thallium indium disulfide-III, temperature: 600, bands: hse06, carriers: electrons, doping: 19; AMSET without the carriers' screening of phonons (r2SCAN's bands fitted to HSE06's, with spin-orbit coupling); Seebeck coefficient with 10¹⁹ electrons per cm³ at 600 K by AMSET: -300 μV/K; peak power factor with electrons at 600 K by AMSET: 6.0 μW/(cm K²); peak power factor with electrons at 600 K by AMSET along the best axis: 7.7 μW/(cm K²); ratio of the best axis's peak power factor with electrons at 600 K by AMSET to the worst axis's at that doping: 3.2; peak figure of merit with electrons at 600 K for an assumed lattice: 0.29